First-principles data

According to PBEsol, a copper-on-calcium substitution (Cu_Ca) in Ca3O6U (space group R-3, #148) (substitution level 1/12) (remark: doubtful: the result may have an error that comes from the set-up or the analysis) has an average distance from the dopant site to its 6 nearest neighbors of 2.344 Å.